compound; symmetry; functional; result
FrRuF₆ (francium ruthenium fluoride); R-3m; r2SCAN; magnitude of the Ru spin magnetic moment with spin-orbit coupling 1.62 Bohr magnetons
HgWCl₄ (mercury tungsten chloride); P-1; r²SCAN+U+rVV10; magnitude of the W spin magnetic moment with spin-orbit coupling 1.83 Bohr magnetons
Rb2SrPuBr8; P-1; r²SCAN+U; "magnitude of the Pu spin magnetic moment with spin-orbit coupling 3.84 Bohr magnetons; spin contribution to the total magnetic moment with SOC 3.87 μB per formula unit"
W₄Cr₂Al₃C₃ (tungsten chromium aluminum carbide); C2/c; r2SCAN; "magnitude of the Cr spin magnetic moment with spin-orbit coupling 2.11 Bohr magnetons; spin contribution to the total magnetic moment with SOC 4.33 μB per formula unit"
Na₃LaNp₂Se₆ (sodium lanthanum neptunium selenide); C2/m; r²SCAN+rVV10; "magnitude of the Np spin magnetic moment with spin-orbit coupling 3.60 Bohr magnetons; spin contribution to the total magnetic moment with SOC 7.76 μB per formula unit"
Gd₂W₂O₇ (gadolinium tungsten oxide); I4₁/a; r²SCAN+U; "magnitude of the Gd spin magnetic moment with spin-orbit coupling 6.83 Bohr magnetons; magnitude of the W spin magnetic moment with spin-orbit coupling 0.95 Bohr magnetons; spin contribution to the total magnetic moment with SOC 17.87 μB per formula unit"
Na₃Ca₂NpSe₆ (sodium calcium neptunium selenide); C2/m; r²SCAN+rVV10; magnitude of the Np spin magnetic moment with spin-orbit coupling 2.41 Bohr magnetons
CsNaHgF₆ (cesium sodium mercury fluoride); P312; r2SCAN; "magnitude of the Hg spin magnetic moment with spin-orbit coupling 0.58 Bohr magnetons; magnitude of the F spin magnetic moment with spin-orbit coupling 0.23 Bohr magnetons"
NaGdHgF₆ (sodium gadolinium mercury fluoride); P3; r2SCAN; "magnitude of the Gd spin magnetic moment with spin-orbit coupling 6.86 Bohr magnetons; spin contribution to the total magnetic moment with SOC 6.97 μB per formula unit"
Th2PuS3; C2/m; r2SCAN; magnitude of the Pu spin magnetic moment with spin-orbit coupling 4.72 Bohr magnetons
Ti₂MnIr₂AgGa₂; P-4m2; r2SCAN; magnitude of the Mn spin magnetic moment with spin-orbit coupling 3.53 Bohr magnetons
Ca₃Co₄Sn₄ intermetallic; I-43m; r2SCAN; magnitude of the Co spin magnetic moment with spin-orbit coupling 1.18 Bohr magnetons
Tl₃CeMn₂Se₆ (thallium cerium manganese selenide); C2/m; r²SCAN+rVV10; "magnitude of the Ce spin magnetic moment with spin-orbit coupling 0.36 Bohr magnetons; magnitude of the Mn spin magnetic moment with spin-orbit coupling 4.17 Bohr magnetons; spin contribution to the total magnetic moment with SOC 8.98 μB per formula unit"
CoNi₂Pt₉ intermetallic; P4/mmm; r2SCAN; "magnitude of the Co spin magnetic moment with spin-orbit coupling 2.29 Bohr magnetons; magnitude of the Ni spin magnetic moment with spin-orbit coupling 0.98 Bohr magnetons; magnitude of the Pt spin magnetic moment with spin-orbit coupling 0.23 Bohr magnetons; spin contribution to the total magnetic moment with SOC 6.06 μB per formula unit"
Ta₂CoRu₅B₂ (tantalum cobalt ruthenium boride); P4/mbm; r2SCAN; "magnitude of the Co spin magnetic moment with spin-orbit coupling 2.36 Bohr magnetons; spin contribution to the total magnetic moment with SOC 3.56 μB per formula unit"
VCrPt₆ intermetallic; P-6m2; r2SCAN; "magnitude of the V spin magnetic moment with spin-orbit coupling 1.34 Bohr magnetons; magnitude of the Cr spin magnetic moment with spin-orbit coupling 3.15 Bohr magnetons; spin contribution to the total magnetic moment with SOC 1.14 μB per formula unit"
Ba₂CoTeO₆; Fm-3m; r²SCAN+U; magnitude of the Co spin magnetic moment with spin-orbit coupling 2.63 Bohr magnetons
InWO₄ (indium tungsten oxide); Cmmm; r²SCAN+U; "magnitude of the W spin magnetic moment with spin-orbit coupling 0.44 Bohr magnetons; spin contribution to the total magnetic moment with SOC 0.99 μB per formula unit"
HgCr₂Se₃S; Imm2; r2SCAN; "magnitude of the Cr spin magnetic moment with spin-orbit coupling 2.87 Bohr magnetons; spin contribution to the total magnetic moment with SOC 5.99 μB per formula unit"
Rb₃PbPu₃S₈ (rubidium lead plutonium sulfide); R-3m; r²SCAN+rVV10; "magnitude of the Pu spin magnetic moment with spin-orbit coupling 4.08 Bohr magnetons; spin contribution to the total magnetic moment with SOC 12.54 μB per formula unit"
Gd₂BiAuO₆ (gadolinium bismuth gold oxide); P-1; r2SCAN; magnitude of the Gd spin magnetic moment with spin-orbit coupling 6.81 Bohr magnetons
FeMoTe₂ (iron molybdenum telluride); P3m1; r²SCAN+rVV10; magnitude of the Fe spin magnetic moment with spin-orbit coupling 1.40 Bohr magnetons
PaTcPO; P4/nmm; r2SCAN; "magnitude of the Pa spin magnetic moment with spin-orbit coupling 0.45 Bohr magnetons; spin contribution to the total magnetic moment with SOC 0.72 μB per formula unit"
RbMnSbCl₆; P312; r²SCAN+U+rVV10; magnitude of the Mn spin magnetic moment with spin-orbit coupling 4.50 Bohr magnetons